r2SCAN predicts that ZrPt5Cu2 (space group I4/mmm) has a conventional cell volume of 237.9 Å³ and a number of formula units Z of 2.

HSE06+D3 gives ErAu2 (space group I4/mmm) a conventional cell volume of 115.4 Å³ and a number of atoms in the cell of 6.

PET-OMat-S (machine-learned potential) gives InAlN2 (space group P3m1) a conventional cell volume of 106.1 Å³ and a number of atoms in the cell of 8.

PBEsol predicts that Pt3Au (space group P-6m2) has a conventional cell volume of 62.13 Å³ and a number of formula units Z of 1.

r2SCAN predicts that InGaSbAs (space group P4/nmm) has a conventional cell volume of 191.3 Å³, a number of formula units Z of 2 and a volume per atom of 23.91 Å³.

r2SCAN gives Ba2Cu2Cr2TeS5 (space group Pm) a conventional cell volume (12 atoms) of 266.0 Å³.

rSCAN predicts that Al3BN3P (space group P3m1) has a conventional cell volume (8 atoms) of 86.90 Å³.

EAM (force field) predicts that Fe2PtNi (space group Cmmm) has a conventional cell volume of 94.43 Å³ and a number of formula units Z of 2.

SCAN gives Hf2VSi2 (space group P4/mbm) a conventional cell volume (Z = 2) of 161.7 Å³ and a volume per atom of 16.17 Å³.

rSCAN predicts that cubic lead hafnate (space group Pm-3m) has a conventional cell volume (5 atoms) of 69.67 Å³.

vdW-DF3-opt2 gives Pb2ZnSi2O7 (space group P-42_1m) a conventional cell volume of 343.2 Å³ and a number of atoms in the cell of 24.

HISS predicts that YCo2Ge2 (space group Fmmm) has a conventional cell volume of 304.1 Å³, a number of formula units Z of 4 and a volume per atom of 15.20 Å³.

rev-vdW-DF2 predicts that InSCl (space group R-3m) has a conventional cell volume (hexagonal axes) of 446.2 Å³ and a number of atoms in the cell of 18.

r2SCAN gives Pb4N2HCl (space group R-3m) a conventional cell volume (hexagonal axes, 24 atoms) of 482.8 Å³.

rev-vdW-DF2 predicts that VMo2PtTe8 (space group P2/m) has a conventional cell volume of 311.3 Å³ and a number of formula units Z of 1.

r2SCAN+rVV10 gives Cu2PO4 (space group C2/c) a conventional cell volume of 313.3 Å³ and a number of atoms in the cell of 28.

BLYP gives CaYB2Se6 (space group R-3) a conventional cell volume (hexagonal axes) of 835.7 Å³, a number of formula units Z of 3 and a volume per atom of 27.86 Å³.

PBEsol predicts that iron vanadate (FeVO4) (space group Cmmm) has a conventional cell volume (Z = 2) of 109.0 Å³ and a volume per atom of 9.085 Å³.

r2SCAN gives EuGe39Se32S8 (space group P1) a conventional cell volume (80 atoms) of 2009 Å³ and a volume per atom of 25.11 Å³.

LDA predicts that MnCrAl (space group P4/nmm) has a conventional cell volume of 68.49 Å³ and a number of atoms in the cell of 6.

r2SCAN+rVV10 gives RePt2SSe5 (space group P3m1) (remark: doubtful) a conventional cell volume of 187.9 Å³, a number of atoms in the cell of 9 and a volume per atom of 20.87 Å³.

SCAN predicts that TaPd (space group P4/nmm) has a conventional cell volume of 64.54 Å³, a number of formula units Z of 2 and a volume per atom of 16.13 Å³.

r2SCAN predicts that aluminum monosulfide (AlS) (space group Imm2) has a conventional cell volume (8 atoms) of 187.4 Å³.

r2SCAN predicts that KMnOsO6 (space group P312) has a conventional cell volume of 130.8 Å³, a number of atoms in the cell of 9 and a volume per atom of 14.53 Å³.

r2SCAN gives BaZnSi (space group C2/m) a conventional cell volume of 292.3 Å³ and a number of formula units Z of 4.

r2SCAN+rVV10 predicts that GaBi2 (space group P6/mmm) has a conventional cell volume (3 atoms) of 86.49 Å³.

EAM (force field) predicts that TaPt3Ni (space group C2/c) has a conventional cell volume (20 atoms) of 292.8 Å³ and a volume per atom of 14.64 Å³.

PBEsol gives Bi4Te3 (space group C2/m) a conventional cell volume of 473.0 Å³ and a number of atoms in the cell of 14.

LDA gives Li2AgAl (space group F-43m) a conventional cell volume of 232.7 Å³ and a number of atoms in the cell of 16.

PBEsol gives YGaN2 (space group P3m1) a conventional cell volume of 58.46 Å³ and a number of atoms in the cell of 4.

rev-vdW-DF2 gives Nb2GaC (space group R3m) a conventional cell volume (hexagonal axes) of 174.0 Å³ and a number of formula units Z of 3.

r2SCAN+rVV10 predicts that Li3SrAlS4 (space group I222) has a conventional cell volume (Z = 2) of 345.6 Å³.